Calculated properties

1. cubic strontium manganite: r2SCAN+rVV10 conventional cell volume (Z = 1) 54.00 Å³
2. monoclinic Ag₄SrBaS₄ [C2/m]: PET-OMAD-S (machine-learned potential) conventional cell volume (20 atoms) 442.8 Å³, volume per atom 22.14 Å³